Calculated properties

crystal; symmetry; case; method; remark; result
(100) HfNb₂Ga₂ surface; P4/mbm; film thickness 17.5 Å; HSE06; -; N(E) within ~0.2 eV of E_F 0.621 states/eV per atom
Ag₃In; P6₃/mmc; -; r2SCAN+D3(BJ)+SOC; -; N(E) within ~0.2 eV of E_F 0.285 states/eV per atom
Ti₅Rh₃; Im3̄m; -; mBEEF; -; N(E) within ~0.2 eV of E_F 1.131 states/eV per atom
(101̄0) ZrNi₂Sn surface; P6₃/mmc; film thickness 11.0 Å; HSE06; -; N(E) within ~0.2 eV of E_F 0.499 states/eV per atom
YbNiIn₅; P4/mmm; -; SCAN+rVV10; -; N(E) within ~0.2 eV of E_F 0.325 states/eV per atom
YErC₄; Cmmm; using the LaYC₄ cell parameters; HSEsol; -; "N(E) within ~0.2 eV of E_F 0.247 states/eV per atom; spin polarization around the Fermi energy -4.72 %; maximum atom-resolved spin moment 2.989 μB"
FeIr₆Cu; P4/mmm; uniaxial strain ε = -1.2% along [110]; SOGGA; -; "N(E) within ~0.2 eV of E_F 1.192 states/eV per atom; maximum atom-resolved spin moment 0.000 μB"
WC-type molybdenum monocarbide; -; uniaxial strain ε = -1% along [11̄00]; PBEsol; -; "N(E) within ~0.2 eV of E_F 0.210 states/eV per atom; mean Fermi speed 5.698 10⁵ m/s; E_strain 2.011 meV atom⁻¹; uniaxial stress σ (positive in tension) -6.134 GPa"
PbMgBiH; P4/nmm; -; vdW-DF3-opt1; -; N(E) within ~0.2 eV of E_F 0.127 states/eV per atom
MgYPt2; -; (110) film, about 7 Å thick; HSE03+SOC; doubtful; N(E) within ~0.2 eV of E_F 0.281 states/eV per atom
Sr2Ni3ZnGa4; P-4m2; -; HSE06; doubtful: it relaxed to a cell whose proportions differ from the given one's by over 8%; N(E) within ~0.2 eV of E_F 0.447 states/eV per atom
scandium monoselenide; P6̄m2; -; LDA; -; "N(E) within ~0.2 eV of E_F 1.362 states/eV per atom; mean Fermi speed 2.285 10⁵ m/s"